{"compound": "CeYb(PO4)2", "space_group": "C2, #5", "method": "r2SCAN+U", "spin polarization P of the electric current [%]": 100}
{"compound": "BaSrRhO3", "space_group": "C2/m, #12", "method": "r²SCAN", "spin polarization P of the electric current [%]": -100}
{"compound": "Sr2CoO4", "space_group": "C2/m, #12", "method": "r2SCAN+U", "spin polarization P of the electric current [%]": 100}
{"compound": "MgTi3S6", "space_group": "P-3m1, #164", "method": "r2SCAN+rVV10", "spin polarization P of the electric current [%]": 72}